{"compound": "orthorhombic PdAu7", "space_group": "Cmmm", "method": "PET-OMAD-S (machine-learned potential)", "unit cell volume (16 atoms) [Å³]": 265.5}
{"compound": "orthorhombic aluminum(II) oxide (AlO)", "space_group": "Imm2", "method": "r²SCAN", "unit cell volume [Å³]": 116.4, "number of formula units Z": 4}
{"compound": "MnAl6", "space_group": "Cmcm", "method": "r²SCAN", "unit cell volume [Å³]": 425.0, "number of formula units Z": 4, "volume per atom [Å³]": 15.18}
{"compound": "Co2CuAg3Al4", "space_group": "Amm2", "method": "PBEsol", "unit cell volume [Å³]": 290.7, "number of formula units Z": 2}
{"compound": "tetragonal Ca2Cu", "space_group": "I4/mmm", "method": "SCAN", "cell volume V [Å³]": 170.4, "number of formula units Z": 2}
{"compound": "rhombohedral Al2PSb", "space_group": "R3m", "method": "PET-MAD-S 1.6 (machine-learned potential)", "volume of the unit cell (hexagonal axes, 12 atoms) [Å³]": 297.5}
{"compound": "rock salt tin(II) selenide", "space_group": "Fm-3m", "method": "LDA", "cell volume [Å³]": 205.0, "number of atoms in the cell": 8, "volume per atom [Å³]": 25.62}
{"compound": "orthorhombic La4Au2Zn3Ag3", "space_group": "Fmm2", "method": "HSE03", "unit cell volume (48 atoms) [Å³]": 1159, "volume per atom [Å³]": 24.14}
{"compound": "monoclinic manganese(II) tantalate (MnTa2O6)", "space_group": "C2/m", "method": "r²SCAN", "unit-cell volume (18 atoms) [Å³]": 227.7}
{"compound": "K2CrI4", "space_group": "I4/mmm", "method": "r2SCAN+U+rVV10", "conventional cell volume [Å³]": 555.2, "number of atoms in the cell": 14}
{"compound": "orthorhombic Bi2S5", "space_group": "Ama2", "method": "r2SCAN+rVV10", "unit cell volume (28 atoms) [Å³]": 755.4}
{"compound": "orthorhombic Y3Au3Ag3Al2Ga", "space_group": "Imm2", "method": "PBEsol", "volume of the conventional unit cell (Z = 2) [Å³]": 457.8}
{"compound": "rhombohedral GaAl4Sb5", "space_group": "R3m", "method": "r2SCAN+rVV10", "cell volume V (hexagonal axes) [Å³]": 871.2, "number of atoms in the cell": 30}
{"compound": "tetragonal beryllia (BeO)", "space_group": "I4/m", "method": "r²SCAN", "cell volume V [Å³]": 127.8, "number of formula units Z": 8, "volume per atom [Å³]": 7.987}
{"compound": "K3LaBr6", "space_group": "Fm-3m", "method": "PBEsol", "unit cell volume [Å³]": 1677, "number of formula units Z": 4}
{"compound": "monoclinic HfTiNi2Si4", "space_group": "Pm", "method": "PBE", "volume of the conventional unit cell [Å³]": 115.2, "number of formula units Z": 1, "volume per atom [Å³]": 14.40}
{"compound": "rhombohedral Cd3SnPbSe5", "space_group": "R3m", "method": "PBEsol", "volume of the unit cell (hexagonal axes) [Å³]": 728.0, "number of formula units Z": 3}
{"compound": "orthorhombic osmium sesquisilicide (Os2Si3)", "space_group": "Pbcn", "method": "HSE06", "unit-cell volume [Å³]": 552.4, "number of formula units Z": 8}
{"compound": "Cs4Bi3Cl3", "space_group": "Cm", "method": "MACE-MPA-0 (machine-learned potential)", "cell volume (20 atoms) [Å³]": 1009}
{"compound": "trigonal TiV3C2P2", "space_group": "P3m1", "method": "PBEsol", "volume of the unit cell [Å³]": 88.83, "number of atoms in the cell": 8, "volume per atom [Å³]": 11.10}
{"compound": "NiCo", "space_group": "Fddd", "method": "r2SCAN+rVV10", "volume of the conventional unit cell (16 atoms) [Å³]": 168.2}
{"compound": "rhombohedral Hg2SSe", "space_group": "R3m", "method": "PET-MAD-S 1.6 (machine-learned potential)", "unit cell volume (hexagonal axes) [Å³]": 335.3, "number of formula units Z": 3, "volume per atom [Å³]": 27.94}
{"compound": "MgN2", "space_group": "I4/mmm", "method": "LDA", "volume of the conventional unit cell [Å³]": 57.05, "number of formula units Z": 2, "volume per atom [Å³]": 9.508}
{"compound": "tetragonal ZrGe2N4", "space_group": "P4_122", "method": "r²SCAN", "unit-cell volume (Z = 4) [Å³]": 313.6}
{"compound": "orthorhombic CrRe3N2", "space_group": "Amm2", "method": "r²SCAN", "conventional cell volume [Å³]": 137.0, "number of formula units Z": 2}
{"compound": "rhombohedral CsLi2AsBr6", "space_group": "R-3", "method": "LDA", "unit cell volume (hexagonal axes) [Å³]": 935.2, "number of formula units Z": 3, "volume per atom [Å³]": 31.17}
{"compound": "trigonal Ba3As2S8", "space_group": "P-3m1", "method": "PBEsol", "unit cell volume [Å³]": 336.4, "number of formula units Z": 1}
{"compound": "rhombohedral Y2SnTiO6", "space_group": "R32", "method": "MACE-MPA-0+D3(BJ) (machine-learned potential)", "volume of the unit cell (hexagonal axes) [Å³]": 436.1, "number of atoms in the cell": 30}
{"compound": "tetragonal hafnium orthosilicate (HfSiO4)", "space_group": "I4_1/amd", "method": "r²SCAN", "volume of the unit cell [Å³]": 258.7, "number of atoms in the cell": 24}
{"compound": "TaNbAu10", "space_group": "C2/m", "method": "PET-OMat-S (machine-learned potential)", "cell volume V [Å³]": 431.8, "number of atoms in the cell": 24}
{"compound": "Y3Mg4Al2", "space_group": "C2/m", "method": "HSE06", "unit cell volume (18 atoms) [Å³]": 439.7, "volume per atom [Å³]": 24.43}
{"compound": "Sn2Hg2SeTe3", "space_group": "P3m1", "method": "rev-vdW-DF2", "unit-cell volume [Å³]": 299.5, "number of atoms in the cell": 8}